Computed values

| Compound | Space group | System | Theory | Remark | Surface energy [J/m2] |
|---|---|---|---|---|---|
| Cu₁₆Zn₈SnGe₇S₃₂ | P4̄2m, #111 | (221) face | r²SCAN | may be polar | 0.61 |
| Ba₂SrCa | R3m, #160 | (112̄0) face, 4.2 Å thick film | GGA-PBEsol | doubtful: the cells may differ in a second way, such as a distortion that only some of them made, so their differences needn't come from the stated change | 0.43 |
| LiCaCuSi | Pmmn | (010) surface | r²SCAN | - | 0.75 |